{"compound": "C₇H₅BrO₂", "space_group": "C2/c, monoclinic", "method": "r2SCAN+rVV10", "cell volume V [Å³]": 1278, "number of formula units Z": 8, "volume per atom [Å³]": 10.65}
{"compound": "M-type yttrium tantalate", "method": "MACE-MPA-0+D3(BJ) (machine-learned potential)", "unit cell volume [Å³]": 298.1, "number of formula units Z": 4}
{"compound": "Li₃ReO₄", "space_group": "I-42m, tetragonal", "method": "PBEsol", "unit cell volume (16 atoms) [Å³]": 173.4}
{"compound": "A15 Nb₃Te", "method": "r2SCAN", "unit cell volume [Å³]": 146.3, "number of formula units Z": 2, "volume per atom [Å³]": 18.29}
{"compound": "Nb₄Cu", "space_group": "Fmmm, orthorhombic", "method": "PET-OMAD-S (machine-learned potential)", "volume of the conventional unit cell (Z = 4) [Å³]": 328.2}
{"compound": "PbHgSTe", "space_group": "P4/mmm, tetragonal", "method": "RPBE", "cell volume [Å³]": 120.0, "number of atoms in the cell": 4}
{"compound": "PtIn₆Ga₂O₈", "space_group": "Fm-3m, cubic", "method": "PBE", "conventional cell volume (68 atoms) [Å³]": 1049}
{"compound": "In₂Ga₂AsSb₃", "space_group": "R-3m, rhombohedral", "method": "r2SCAN+SOC", "volume of the conventional unit cell (hexagonal axes) [Å³]": 591.8, "number of formula units Z": 3}
{"compound": "SrAu₂CuGe", "space_group": "Imm2, orthorhombic", "method": "PET-MAD-S 1.6 (machine-learned potential)", "volume of the unit cell [Å³]": 209.0, "number of atoms in the cell": 10}
{"compound": "V₃Nb₃Si₂", "space_group": "R32, rhombohedral", "method": "PBEsol", "cell volume (hexagonal axes, Z = 3) [Å³]": 347.6}
{"compound": "cubic cesium lead bromide", "method": "AM05", "unit cell volume [Å³]": 210.9, "number of formula units Z": 1}
{"compound": "Ti₆Ga₂O", "space_group": "Fm-3m, cubic", "method": "r2SCAN", "volume of the conventional unit cell (Z = 4) [Å³]": 529.6}